{"compound": "hexagonal Be5Hf", "space_group": "P6/mmm", "method": "r2SCAN", "unit-cell volume [Å³]": 60.72, "number of atoms in the cell": 6}
{"compound": "orthorhombic InCd2LiTe2Se2", "space_group": "Fmm2", "method": "N12", "unit-cell volume (Z = 4) [Å³]": 970.0}
{"compound": "Cs2Ru8Ir4Al7Ge3Si2", "space_group": "P4mm", "method": "r2SCAN+rVV10", "unit cell volume (Z = 1) [Å³]": 452.1}
{"compound": "rhombohedral Al4Ga3InSb8", "space_group": "R3m", "method": "r2SCAN", "cell volume V (hexagonal axes) [Å³]": 1436, "number of formula units Z": 3}
{"compound": "orthorhombic MnTlFrF5", "space_group": "Pmmm", "method": "HSE06", "volume of the unit cell (8 atoms) [Å³]": 173.6}
{"compound": "Au3Al2", "space_group": "Pnma", "method": "PET-OMat-S (machine-learned potential)", "volume of the unit cell (20 atoms) [Å³]": 363.2}
{"compound": "rock-salt UN", "method": "revPBE", "unit cell volume [Å³]": 116.9, "number of atoms in the cell": 8, "volume per atom [Å³]": 14.61}
{"compound": "Bi12TiO20", "space_group": "I23", "method": "MS2", "conventional cell volume (Z = 2) [Å³]": 1047}
{"compound": "tetragonal CoTa7", "space_group": "I4/mmm", "method": "PBEsol", "conventional cell volume (Z = 2) [Å³]": 267.1, "volume per atom [Å³]": 16.69}
{"compound": "monoclinic Zn2Sb2O7", "space_group": "C2/m", "method": "r2SCAN", "unit cell volume [Å³]": 312.7, "number of formula units Z": 2}
{"compound": "monoclinic Cd2MgTe3", "space_group": "Pm", "method": "mBEEF", "unit cell volume [Å³]": 418.1, "number of atoms in the cell": 12}
{"compound": "monoclinic Na2CN2", "space_group": "C2/m", "method": "PET-OMat-S (machine-learned potential)", "unit cell volume (Z = 2) [Å³]": 134.1}